First-principles data

monoclinic RhIr5B4 (C2/m, no. 12) / r2SCAN meta-GGA / CIELAB lightness L*: 78 / a*: 1 / b* coordinate in CIELAB colour space: 8 / C*: 8
monoclinic MgNi2As2 (C2/m, no. 12) / r2SCAN meta-GGA / CIELAB lightness L*: 74 / a*: 0.00 / b* coordinate in CIELAB colour space: 1 / C*: 1